First-principles data

- TiTa2NbCo8 (P3m1): SevenNet-l3i5 (machine-learned potential) cell volume V 150.9 Å³, number of atoms in the cell 12, volume per atom 12.58 Å³
- DyCuAl (P-62m): DFT (PBEsol) cell volume V (Z = 3) 166.2 Å³, volume per atom 18.47 Å³
- ZnGa$_2$Se$_2$S$_2$ (No. 111): MS1 cell volume V (Z = 2) 318.1 Å³
- GeSi5N8 (Pm): PET-MAD-S 1.6 (machine-learned potential) cell volume V (14 atoms) 149.7 Å³
- Pb4SnSe5 (R-3m): PET-OMat-S (machine-learned potential) cell volume V (hexagonal axes) 887.4 Å³, number of atoms in the cell 30
- Nb2CoCuSn2 (P3m1): PET-OMat-S (machine-learned potential) cell volume V (Z = 1) 103.5 Å³
- Mo4IrPt2Ni (Amm2): PET-OMat-S (machine-learned potential) cell volume V (16 atoms) 237.4 Å³
- Sc2RhZn (Fm-3m): r2SCAN+rVV10 cell volume V (Z = 4) 276.3 Å³, volume per atom 17.27 Å³
- K2Ca(CO3)2 (R-3m): AM05 cell volume V (hexagonal axes, Z = 3) 462.3 Å³, volume per atom 14.01 Å³
- BaReF$_6$ (No. 148): HSE06 hybrid DFT cell volume V (hexagonal axes) 558.9 Å³, number of atoms in the cell 24
- BaRu$_2$O$_6$ (No. 38): r2SCAN meta-GGA cell volume V (18 atoms) 244.8 Å³, volume per atom 13.60 Å³
- L12 TiRh$_3$: r2SCAN meta-GGA cell volume V (4 atoms) 55.76 Å³, volume per atom 13.94 Å³
- Hf2S3Te (Pm): HSE06+D3(BJ) cell volume V (6 atoms) 140.6 Å³
- NdAgSn (No. 186): DFT (PBEsol) cell volume V (Z = 2) 147.3 Å³
- VNb$_5$Sn$_2$ (No. 115): MACE-MPA-0 (machine-learned potential) cell volume V 148.8 Å³, number of formula units Z 1, volume per atom 18.60 Å³
- Li2CdGeSe4 (Pmn21): HSEsol cell volume V 384.3 Å³, number of formula units Z 2